r2SCAN+U and HSE06 run on VTi2O4 [Fdd2] finished: electronic permittivity = 6.26, ionic permittivity = 9.90, refractive index = 2.50, birefringence = 0.103, reflectance below the gap = 0.184, electronic polarisability = 11.3 Å³ per formula unit
HSE06 run on MnCs3O3 [P-1] finished: electronic permittivity = 3.37, refractive index = 1.83, birefringence = 0.142, reflectance below the gap = 0.087, electronic polarisability = 17.4 Å³ per formula unit
r2SCAN run on Mg2Ca2As3 [C2/m] finished: electronic permittivity = 8.73, ionic permittivity = 7.72, refractive index = 2.95, birefringence = 0.239, reflectance below the gap = 0.244, electronic polarisability = 28.5 Å³ per formula unit
r2SCANh run on ZnMoO4 [P2/c] finished: electronic permittivity = 5.05, lowest optical vibration at Γ = 91 cm⁻¹, highest vibration at Γ, with the longitudinal shift = 928 cm⁻¹
HSE06 run on C9H17NO6 [P21] finished: electronic permittivity = 2.44, refractive index = 1.56, birefringence = 0.076, reflectance below the gap = 0.048, electronic polarisability = 19.6 Å³ per formula unit
r2SCAN and r2SCAN+rVV10 run on Hg3MgTe4 [P-43m] finished: electronic permittivity = 10.7, ionic permittivity = 7.28, refractive index = 3.27, birefringence = 0.000, reflectance below the gap = 0.283, electronic polarisability = 50.2 Å³ per formula unit
r2SCAN run on thortveitite-type indium pyrosilicate finished: electronic permittivity = 3.23, ionic permittivity = 5.46, refractive index = 1.80, birefringence = 0.081, reflectance below the gap = 0.081, electronic polarisability = 13.4 Å³ per formula unit
r2SCAN run on Cu4ZrSe4 [I-42m] finished: electronic permittivity = 8.63, ionic permittivity = 1.06, refractive index = 2.94, birefringence = 0.014, reflectance below the gap = 0.242, electronic polarisability = 32.1 Å³ per formula unit
r2SCAN+U and HSE06 run on TiKCs2F6 [Immm] finished: electronic permittivity = 2.20, ionic permittivity = 5.26, refractive index = 1.48, birefringence = 0.003, reflectance below the gap = 0.038, electronic polarisability = 12.9 Å³ per formula unit
B3LYP run on defect stannite In2HgTe4 finished: electronic permittivity = 8.81 [observed: electronic permittivity = 8.53 (defect stannite, single crystal, along c, 300 K, infrared reflectivity)]
r2SCAN and HSE06 run on CuTmB5O10 [Ibam] finished: electronic permittivity = 2.97, ionic permittivity = 3.90, refractive index = 1.72, birefringence = 0.133, reflectance below the gap = 0.071, electronic polarisability = 15.6 Å³ per formula unit
r2SCAN run on LiCaCuSiS4 [I-4] finished: electronic permittivity = 5.37, lowest optical vibration at Γ = 79 cm⁻¹, highest vibration at Γ, with the longitudinal shift = 562 cm⁻¹
r2SCAN+U and HSE06 run on SrV2O9P2 [Pnma] finished: electronic permittivity = 3.17, ionic permittivity = 6.14, refractive index = 1.78, birefringence = 0.050, reflectance below the gap = 0.079, electronic polarisability = 17.6 Å³ per formula unit
HSE06 run on Ta2Ba3S8 [P2/m] finished: electronic permittivity = 6.54, refractive index = 2.56, birefringence = 0.086, reflectance below the gap = 0.192, electronic polarisability = 50.5 Å³ per formula unit
r2SCAN and r2SCAN+rVV10 run on Sn2KI5 [I4/mcm] (remark: has imaginary modes) finished: electronic permittivity = 6.05, refractive index = 2.46, birefringence = 0.346, reflectance below the gap = 0.178, electronic polarisability = 45.2 Å³ per formula unit, highest polar longitudinal frequency = 150 cm-1
HSE06 run on Al2K2O3F2 [C2/m] finished: electronic permittivity = 2.15, refractive index = 1.47, birefringence = 0.009, reflectance below the gap = 0.036, electronic polarisability = 9.25 Å³ per formula unit